| Compound | Symmetry | System | Method | Remark | Result |
|---|---|---|---|---|---|
| Cs3Cd2PuBr9 | P-3m1, #164 | - | r2SCAN+U | - | absolute value of the spin moment μS at the Pu site (SOC included) 4.97 Bohr magnetons |
| HgZn38PtTe40 | Pm, #6 | - | r2SCAN+rVV10 | - | mean atomic volume 28.2 Å3/atom |
| Hf3ZrBN3 | Pm-3m, #221 | - | r²SCAN | - | ΔHf -1.68 eV/atom |
| Na2SiO3 | Cmc2_1, #36 | (100) surface | r²SCAN | - | surface EA (semi-local DFT) 0.17 eV; surface ionization potential (semilocal DFT) 4.81 eV |
| Ru2CrGe | Fm-3m, #225 | (111) surface, terminated by a half-occupied layer of Ge, with Ru beneath, from the bulk band edges | r²SCAN | - | surface ionization potential 4.15 eV |
| TaMo6 | I4/mmm, #139 | - | r²SCAN | - | R(450 nm) 58 %; R(550 nm) 59 %; R(633 nm) 62 %; R(650 nm) 62 % |
| Y3GeS2 | P-3m1 | - | r²SCAN | - | 4d-projected electron count per Y site in the occupied bands 2.0; 4s-projected electron count per Ge site in the occupied bands 1.3; mean energy of the filled germanium 4s states measured from the Fermi level -8.10 eV; 4p-projected electron count per Ge site in the occupied bands 3.2; mean energy of the filled germanium 4p states measured from the Fermi level -1.68 eV; 3p-projected electron count per S site in the occupied bands 4.7 |
| ScMg2Ga3 | P4/mmm, #123 | - | r²SCAN | - | absorption cross section per unit volume of a small sphere in water from 400 to 700 nm 11 μm²/μm³; absorption cross section per unit volume of a small sphere in water from 700 to 1350 nm 3.0 μm²/μm³ |
| Sr2PdSn3 | Cm | - | PBEsol | - | ΔHf -0.69 eV/atom |
| ordered Mg0.8Zn0.2Se | R3m, #160 | Mg vacancy (V_Mg), lattice site 3a (0 0 0.4), growth environment most favourable for its incorporation | r2SCAN+rVV10 with HSE06 band edges | - | midgap formation energy 1.67 eV |
| Y2AgIn | P4/mmm, #123 | - | r²SCAN | - | 4d-projected local density of states at the Fermi level per eV per yttrium atom 0.92; 4d-projected local density of states at the Fermi level per eV per silver atom 0.066; 5s-projected local density of states at the Fermi level per eV per indium atom 0.020; 5p-projected local density of states at the Fermi level per eV per indium atom 0.32 |
| ordered Cd0.5Zn0.5O | P-4m2, #115 | mobile holes (h⁺) | r2SCAN + SOC | The undoped crystal's own electrons and holes change the coefficient by 10 μV/K or more up to 10¹⁹ per cm³ at 600 K and up to 10²⁰ at 900 K, and the second set's often at heavier doping and lower temperature too. Those values, of which some even have their sign reversed, hang on the gap, and on giving electrons and holes the same relaxation time. r2SCAN usually makes a gap too narrow. HSE06 gives these bands a gap of 1.44 eV | maximum PF/τ at 300 K 14 ×10¹⁰ W/(m K² s); maximum PF/τ at 600 K 45 ×10¹⁰ W/(m K² s); maximum PF/τ at 900 K 75 ×10¹⁰ W/(m K² s) |
| InGa2N3 | Cc, #9 | T = 600 K | r²SCAN | - | median mean free path of heat-carrying phonons 99 nm; median speed of heat-carrying phonons 3.5 km/s; median τph (heat carriers) 26 ps |
| Rb3CmV2O8 | P-3m1, #164 | - | r²SCAN | - | convex hull distance ΔE_hull 0.0 meV/atom; cohesive energy 5.45 eV/atom; crystal density 4.83 g/cm3; total magnetization 0.00 μB per formula unit; formation energy with SOC -2.724 eV/atom |
| CoPd | Cmcm, #63 | Au in dilute solid solution | r²SCAN | it replaces Pd | ΔH_sol at saturation 0.50 eV; volume change 2.9 Å³ per solute atom |
| CaTe2O5 | P2_1/c, #14 | Te-on-Ca antisite (Te_Ca) | r2SCAN with HSE06 band edges | further charges may be stable | unpaired electron count at charge +4 0.00; unpaired electron count at charge +2 0.00; unpaired electron count at charge 0 0.00; unpaired electron count at charge -1 1; unpaired electron count at charge -2 0.00 |
| La2ScInO6 | P2_1/c, #14 | T = 300 K | r²SCAN | - | a-axis lattice thermal conductivity of a single 100 nm grain 2.7 W/m-K; b-axis lattice thermal conductivity of a single 100 nm grain 2.5 W/m-K; c-axis κph within one 100 nm crystallite 2.7 W/m-K |
| vacancy-ordered double perovskite Cs2SnCl6 | - | - | r²SCAN | - | net magnetic moment μ 0.00 μB/atom |
| Ag10Si3S11 | P-1, #2 | Cr at the Ag position (Cr_Ag), Wyckoff position 2i (0.01, 0.27, 0.31) | r2SCAN with HSE06 band edges | - | trap level Et − Ev (+/2+) 0.28 eV; trap depth Ec − Et (+/2+) 1.73 eV; trap level Et − Ev (0/+) 1.25 eV; trap depth Ec − Et (0/+) 0.76 eV |
| C16H16Np | P21/c | - | r2SCAN+rVV10 shifted to the HSE06 gap | - | calculated offset of the absorption onset above the band gap 1.07 eV; direct absorption onset at α = 10 μm⁻¹ 3.80 eV; direct optical absorption coefficient α at λ = 589 nm 0.00 per μm; ideal solar cell efficiency η (thickness L = 0.5 μm, direct absorption) 1.2 % |
| Al0.79Nb0.21O1.71 glass | - | - | r2SCAN+rVV10 | a learned potential made the glass; this method failed its lab check; its conductivities tend to be low | Allen-Feldman thermal conductivity at 600 K 1.56 W/m-K |
| AgCu2SbTe4 | I-42m, #121 | (101) surface, Ag-terminated, with Te beneath and, on the other side, Te-terminated, with Cu, Te and Sb beneath | r2SCAN+rVV10 | - | average surface energy 0.49 J/m²; average isotropic surface stress (positive = tensile) 0.0 N/m |
| CsRb2AlBi2 | Ibam, #72 | - | r2SCAN+rVV10 | - | a-axis hole mass mh,a 0.53 m_0; hole effective mass along [001] 0.62 m_0; hole effective mass along b 9.6 m_0 |
| Ag3Cr2O8 | Cmce | - | r²SCAN | - | worst-axis resistivity scaling figure of merit ρ0 × λ 480 ×10⁻¹⁶ Ω m²; current spin polarisation P -67 % |